Calculated properties

[r2SCAN] Zr₂BN (Cmcm), Sᵢ: relaxation volume of one S interstitial = 16.7 Å3, total magnetic moment of the cell with one extra S atom relative to the pristine cell = 0.00 μB